Simulation summary

| compound | symmetry | case | theory | BSE refractive index at 589 nm | experiment |
|---|---|---|---|---|---|
| BaClBr | P4/nmm | - | HSE06+BSE | 1.927 | - |
| Y2PtZnO6 | R-3 | - | HSE06+BSE | 2.331 | - |
| HgB2GeO6 | R-3 | (11-20) plane strained biaxially by -0.75% | HSE06+BSE | 1.992 | - |
| ferroelectric orthorhombic ZrO2 | - | biaxially strained by +1% in the (010) plane, cell otherwise fixed | HSE06+BSE | 2.344 | unstrained ZrO2 (phase not stated): refractive index 2.2 (average index) |